{"formula": "Am6HfO12", "sg": "R-3, rhombohedral", "xc": "r2SCAN meta-GGA", "average atomic basin volume of americium from Bader analysis [Å3]": 17.1, "average atomic basin volume of hafnium from Bader analysis [Å3]": 10.3, "average atomic basin volume of oxygen from Bader analysis [Å3]": 13.7}
{"formula": "ramanite-(Cs) (CsB5O6(OH)4·2H2O)", "xc": "r2SCAN+rVV10", "average atomic basin volume of cesium from Bader analysis [Å3]": 35.5, "average atomic basin volume of hydrogen from Bader analysis [Å3]": 1.7, "average atomic basin volume of boron from Bader analysis [Å3]": 1.5, "average atomic basin volume of oxygen from Bader analysis [Å3]": 17.7}
{"formula": "MgPd7Te2", "sg": "I4/mmm, tetragonal", "xc": "r2SCAN meta-GGA", "average atomic basin volume of magnesium from Bader analysis [Å3]": 5.4, "average atomic basin volume of palladium from Bader analysis [Å3]": 18.6, "average atomic basin volume of tellurium from Bader analysis [Å3]": 21.5}
{"formula": "Sr2Ti6O11N2", "sg": "Cm, monoclinic", "xc": "r2SCAN meta-GGA", "average atomic basin volume of strontium from Bader analysis [Å3]": 17.7, "average atomic basin volume of titanium from Bader analysis [Å3]": 7.1, "average atomic basin volume of oxygen from Bader analysis [Å3]": 13.9, "average atomic basin volume of nitrogen from Bader analysis [Å3]": 14.0}
{"formula": "FeNbSe3", "sg": "P2_1/m, monoclinic", "xc": "r2SCAN+rVV10", "average atomic basin volume of iron from Bader analysis [Å3]": 12.2, "average atomic basin volume of niobium from Bader analysis [Å3]": 13.4, "average atomic basin volume of selenium from Bader analysis [Å3]": 28.1}
{"formula": "HfRhIrIn", "sg": "F-43m", "xc": "r2SCAN meta-GGA", "average atomic basin volume of hafnium from Bader analysis [Å3]": 12.4, "average atomic basin volume of rhodium from Bader analysis [Å3]": 18.3, "average atomic basin volume of iridium from Bader analysis [Å3]": 21.9, "average atomic basin volume of indium from Bader analysis [Å3]": 14.8}
{"formula": "Ag3Ga", "sg": "Pmmn, orthorhombic", "xc": "r2SCAN meta-GGA", "average atomic basin volume of silver from Bader analysis [Å3]": 17.4, "average atomic basin volume of gallium from Bader analysis [Å3]": 15.5}
{"formula": "SrLaZn4", "sg": "Pmmm", "xc": "r2SCAN meta-GGA", "average atomic basin volume of strontium from Bader analysis [Å3]": 19.9, "average atomic basin volume of lanthanum from Bader analysis [Å3]": 25.0, "average atomic basin volume of zinc from Bader analysis [Å3]": 24.7}
{"formula": "La6Ag5Au", "sg": "Cmmm, orthorhombic", "xc": "r2SCAN meta-GGA", "average atomic basin volume of lanthanum from Bader analysis [Å3]": 24.5, "average atomic basin volume of silver from Bader analysis [Å3]": 30.2, "average atomic basin volume of gold from Bader analysis [Å3]": 33.0}
{"formula": "YMg14Ga", "sg": "P-6m2, hexagonal", "xc": "r2SCAN meta-GGA", "average atomic basin volume of yttrium from Bader analysis [Å3]": 23.3, "average atomic basin volume of magnesium from Bader analysis [Å3]": 19.3, "average atomic basin volume of gallium from Bader analysis [Å3]": 43.8}
{"formula": "La3PdGa3Ge2", "sg": "P-62m, hexagonal", "xc": "r2SCAN meta-GGA", "average atomic basin volume of lanthanum from Bader analysis [Å3]": 22.8, "average atomic basin volume of palladium from Bader analysis [Å3]": 22.1, "average atomic basin volume of gallium from Bader analysis [Å3]": 20.4, "average atomic basin volume of germanium from Bader analysis [Å3]": 26.8}
{"formula": "MnAu3Zn4", "sg": "I4/mmm, tetragonal", "xc": "r2SCAN meta-GGA", "average atomic basin volume of manganese from Bader analysis [Å3]": 12.4, "average atomic basin volume of gold from Bader analysis [Å3]": 20.6, "average atomic basin volume of zinc from Bader analysis [Å3]": 12.2}
{"formula": "MgMnRh2", "sg": "P4/mmm, tetragonal", "xc": "r2SCAN meta-GGA", "average atomic basin volume of magnesium from Bader analysis [Å3]": 5.1, "average atomic basin volume of manganese from Bader analysis [Å3]": 10.5, "average atomic basin volume of rhodium from Bader analysis [Å3]": 20.8}
{"formula": "K3Fe(SO4)3", "sg": "R-3", "xc": "r2SCAN+U", "average atomic basin volume of potassium from Bader analysis [Å3]": 20.5, "average atomic basin volume of iron from Bader analysis [Å3]": 7.6, "average atomic basin volume of sulfur from Bader analysis [Å3]": 3.6, "average atomic basin volume of oxygen from Bader analysis [Å3]": 16.6}
{"formula": "Sc3AuAl3Sn2", "sg": "P-62m, hexagonal", "xc": "r2SCAN meta-GGA", "average atomic basin volume of scandium from Bader analysis [Å3]": 12.5, "average atomic basin volume of gold from Bader analysis [Å3]": 34.6, "average atomic basin volume of aluminum from Bader analysis [Å3]": 12.3, "average atomic basin volume of tin from Bader analysis [Å3]": 35.6}
{"formula": "La2Ag", "sg": "P4/mmm, tetragonal", "xc": "r2SCAN meta-GGA", "average atomic basin volume of lanthanum from Bader analysis [Å3]": 30.9, "average atomic basin volume of silver from Bader analysis [Å3]": 30.9}
{"formula": "Cs2RbAlH6", "sg": "Fm-3m, cubic", "xc": "r2SCAN meta-GGA", "average atomic basin volume of cesium from Bader analysis [Å3]": 36.3, "average atomic basin volume of rubidium from Bader analysis [Å3]": 26.2, "average atomic basin volume of aluminum from Bader analysis [Å3]": 4.8, "average atomic basin volume of hydrogen from Bader analysis [Å3]": 13.0}
{"formula": "Ti5Mo4Pd", "sg": "P4/mmm, tetragonal", "xc": "r2SCAN meta-GGA", "average atomic basin volume of titanium from Bader analysis [Å3]": 10.4, "average atomic basin volume of molybdenum from Bader analysis [Å3]": 20.8, "average atomic basin volume of palladium from Bader analysis [Å3]": 21.2}
{"formula": "SrYIn", "sg": "Pnma, orthorhombic", "xc": "r2SCAN meta-GGA", "average atomic basin volume of strontium from Bader analysis [Å3]": 23.5, "average atomic basin volume of yttrium from Bader analysis [Å3]": 22.7, "average atomic basin volume of indium from Bader analysis [Å3]": 56.9}
{"formula": "BaAg4Ge2", "sg": "Cmmm", "xc": "r2SCAN meta-GGA", "average atomic basin volume of barium from Bader analysis [Å3]": 25.8, "average atomic basin volume of silver from Bader analysis [Å3]": 20.2, "average atomic basin volume of germanium from Bader analysis [Å3]": 22.0}
{"formula": "Ba2CeSbO6", "sg": "C2/m, monoclinic", "xc": "r2SCAN+U", "average atomic basin volume of barium from Bader analysis [Å3]": 23.7, "average atomic basin volume of cerium from Bader analysis [Å3]": 16.8, "average atomic basin volume of antimony from Bader analysis [Å3]": 8.9, "average atomic basin volume of oxygen from Bader analysis [Å3]": 14.4}
{"formula": "LaY2Pd", "sg": "Pnma", "xc": "r2SCAN meta-GGA", "average atomic basin volume of lanthanum from Bader analysis [Å3]": 30.5, "average atomic basin volume of yttrium from Bader analysis [Å3]": 26.2, "average atomic basin volume of palladium from Bader analysis [Å3]": 36.7}
{"formula": "Sc2ZrAlN", "sg": "P4/mmm", "xc": "r2SCAN meta-GGA", "average atomic basin volume of scandium from Bader analysis [Å3]": 11.7, "average atomic basin volume of zirconium from Bader analysis [Å3]": 17.4, "average atomic basin volume of aluminum from Bader analysis [Å3]": 31.7, "average atomic basin volume of nitrogen from Bader analysis [Å3]": 13.5}
{"formula": "Pd2PtGa", "sg": "P4/mbm, tetragonal", "xc": "r2SCAN meta-GGA", "average atomic basin volume of palladium from Bader analysis [Å3]": 15.0, "average atomic basin volume of platinum from Bader analysis [Å3]": 18.3, "average atomic basin volume of gallium from Bader analysis [Å3]": 10.8}
{"formula": "BaSr15Ca4", "sg": "P4/mmm, tetragonal", "xc": "r2SCAN meta-GGA", "average atomic basin volume of barium from Bader analysis [Å3]": 52.0, "average atomic basin volume of strontium from Bader analysis [Å3]": 48.2, "average atomic basin volume of calcium from Bader analysis [Å3]": 79.3}
{"formula": "Zr2Ru3In", "sg": "P4/mmm", "xc": "r2SCAN meta-GGA", "average atomic basin volume of zirconium from Bader analysis [Å3]": 12.7, "average atomic basin volume of ruthenium from Bader analysis [Å3]": 20.2, "average atomic basin volume of indium from Bader analysis [Å3]": 15.9}
{"formula": "Rh2AgSn2", "sg": "P4/mbm", "xc": "r2SCAN meta-GGA", "average atomic basin volume of rhodium from Bader analysis [Å3]": 17.8, "average atomic basin volume of silver from Bader analysis [Å3]": 18.6, "average atomic basin volume of tin from Bader analysis [Å3]": 17.0}
{"formula": "Pd2TeSe2", "sg": "P2_1/m, monoclinic", "xc": "r2SCAN meta-GGA", "average atomic basin volume of palladium from Bader analysis [Å3]": 18.2, "average atomic basin volume of tellurium from Bader analysis [Å3]": 26.0, "average atomic basin volume of selenium from Bader analysis [Å3]": 25.2}
{"formula": "RaMgGe", "sg": "P4/nmm, tetragonal", "xc": "r2SCAN meta-GGA", "average atomic basin volume of radium from Bader analysis [Å3]": 36.0, "average atomic basin volume of magnesium from Bader analysis [Å3]": 8.0, "average atomic basin volume of germanium from Bader analysis [Å3]": 47.5}
{"formula": "MgFeGe2O6", "sg": "P2_1/c, monoclinic", "xc": "r2SCAN+U", "average atomic basin volume of magnesium from Bader analysis [Å3]": 4.8, "average atomic basin volume of iron from Bader analysis [Å3]": 9.4, "average atomic basin volume of germanium from Bader analysis [Å3]": 7.9, "average atomic basin volume of oxygen from Bader analysis [Å3]": 14.3}
{"formula": "BaCu", "sg": "Pnma, orthorhombic", "xc": "r2SCAN meta-GGA", "average atomic basin volume of barium from Bader analysis [Å3]": 38.4, "average atomic basin volume of copper from Bader analysis [Å3]": 32.1}
{"formula": "Sr6Ca2Mn3Fe5O24", "sg": "P2, monoclinic", "xc": "r2SCAN+U", "average atomic basin volume of strontium from Bader analysis [Å3]": 14.7, "average atomic basin volume of calcium from Bader analysis [Å3]": 11.7, "average atomic basin volume of manganese from Bader analysis [Å3]": 6.6, "average atomic basin volume of iron from Bader analysis [Å3]": 6.6, "average atomic basin volume of oxygen from Bader analysis [Å3]": 11.7}